With r²SCAN, we obtain for AsNi<sub>2</sub>Sb (No. 57) a NN Ni–As separation of 2.42 Å and a NN Ni–Sb separation of 2.56 Å.